Calculated properties

When Au1 Ta1 Te4 Tl2 in I-42m, no. 121 is calculated with r2SCAN+rVV10, the density is 8.67 g/cm³, the energy above competing phases is 38 meV/atom and the cohesive energy is 3.63 eV/atom.
When an atomically thin sheet of Ge1 S1 Se1 in P3m1, no. 156 (4 layers) is calculated with PBE+D3(BJ), the cleavage energy is 0.39 J/m2.